[r2SCAN] tetragonal Y2CoIr3P4 (P-4m2, tetragonal): distance to the convex hull = 75 meV atom⁻¹, cohesive energy per atom = 5.84 eV/atom, N(EF) = 0.41 per eV per atom, band-structure Sommerfeld coefficient γ_band = 9.7 mJ/(mol K²), mass per unit volume = 9.85 g/cm3, formation energy with SOC = -1.043 eV/atom
[PET-OMAD-S (machine-learned potential)] Sc2O2S (P-3m1): min. optical phonon freq. at Γ (imag. as negative) = 190.7 1/cm, average linear CTE at room temperature = 9.107 ppm/°C, linear thermal expansivity normal to the c-axis at room temperature = 7.421 ppm/°C, linear thermal expansivity along c at room temperature = 12.48 ppm/°C, macroscopic Grüneisen parameter at room temperature = 1.548, constant-pressure heat capacity at room temperature = 102.00 J/(mol K)
[r2SCAN] monoclinic Dy3Ni19B10 (C2/m, monoclinic): distance to the convex hull = 7 meV atom⁻¹, N(EF) = 0.52 per eV per atom, band-structure Sommerfeld coefficient γ_band = 38.7 mJ/(mol K²), mass per unit volume = 8.79 g/cm3
[PBEsol+DMFT] cubic NiPtAl2 (Fm-3m, cubic): Sommerfeld coefficient = 3.832 mJ/(mol K²)
[r2SCAN] wurtz-stannite Li2CdGeS4: heat capacity Cv at 50 K = 43.2 J/(mol K), heat capacity Cv at 100 K = 90.4 J/(mol K), heat capacity Cv at 200 K = 150.4 J/(mol K), heat capacity Cv at 298 K = 174.4 J/(mol K), heat capacity Cv at 600 K = 192.8 J/(mol K), heat capacity Cv at 1000 K = 196.8 J/(mol K)
[r2SCAN] orthorhombic Ti3Pt3Zn2 (Immm, orthorhombic): distance to the convex hull = 57 meV atom⁻¹, cohesive energy per atom = 5.04 eV/atom, N(EF) = 0.41 per eV per atom, band-structure Sommerfeld coefficient γ_band = 7.68 mJ/(mol K²), mass per unit volume = 11.97 g/cm3, formation energy with SOC = -0.778 eV/atom
[r2SCAN] cubic AuCr4Se8 (F-43m, cubic): distance to the convex hull = 46 meV atom⁻¹, cohesive energy per atom = 3.51 eV/atom, N(EF) = 0.46 per eV per atom, band-structure Sommerfeld coefficient γ_band = 14.0 mJ/(mol K²), mass per unit volume = 6.07 g/cm3, formation energy with SOC = -0.622 eV/atom
[a learned potential, quasi-harmonic to first order, at constant pressure, without any electrons' part, on a structure that the potential relaxed and DFT didn't] monoclinic GeO2 (germanium oxide) (P21/c, monoclinic): molar heat capacity Cp at room temperature using a machine-learning force field = 49.8 J/(mol K); vs lab value: GeO2 (hexagonal, P3121): heat capacity 52.1 J/(mol K)